First-principles data

1. Ba2TaS4 in I4/mmm: r²SCAN+rVV10 Ta quadrupolar coupling constant CQ (absolute value) 344 MHz, Ta NQR frequency ν_NQR (highest line) 73.8 MHz
2. antifluorite K2ReBr6 in No. 225: r²SCAN+rVV10 Br quadrupolar coupling constant CQ (absolute value) 227 MHz, Br NQR frequency ν_NQR (highest line) 114 MHz